trigonal GaBN2 (No. 156) by SevenNet-0 (machine-learned potential) → conventional cell volume (Z = 1) 34.82 Å³
hexagonal BaZnIn (No. 194) by PET-OMAD-S (machine-learned potential) → conventional cell volume 352.7 Å³, number of atoms in the cell 12